Calculated properties

HfW2TiSi8 (space group Amm2)
functional: DFT (PBEsol)
unit cell volume (24 atoms): 346.2 Å³

Hg2SSe (space group Amm2)
functional: rVV10
unit cell volume: 201.1 Å³
number of atoms in the cell: 8

Ta3VSe10 (space group Amm2)
functional: r2SCAN meta-GGA
unit cell volume: 897.7 Å³
number of atoms in the cell: 28

3R-TaS2 (space group R3m)
functional: rev-vdW-DF2
unit cell volume (hexagonal axes, 9 atoms): 174.1 Å³

InGa3Sb4 (space group Pmm2)
functional: r2SCAN meta-GGA
unit cell volume: 242.7 Å³
number of formula units Z: 1

Ti5Si3 (space group P63/mcm)
functional: DFT (PBEsol)
unit cell volume: 240.7 Å³
number of atoms in the cell: 16

CuCoO2 (space group P-1)
functional: r2SCAN+U
unit cell volume (48 atoms): 597.1 Å³
volume per atom: 12.44 Å³

AlPS4 (space group P-42c)
functional: r2SCAN+rVV10
unit cell volume (12 atoms): 289.1 Å³

α-V2O5
functional: DFT (PBEsol)
unit cell volume (Z = 2): 174.9 Å³

Au5Ge2 (space group C2/c)
functional: r2SCAN meta-GGA
unit cell volume: 532.3 Å³
number of atoms in the cell: 28
volume per atom: 19.01 Å³

Mg3TiNi2 (space group Fd-3m)
functional: r2SCAN meta-GGA
unit cell volume (Z = 16): 1546 Å³

Cs2CrBr4 (space group P4/mmm)
functional: r2SCAN+U
unit cell volume (7 atoms): 308.4 Å³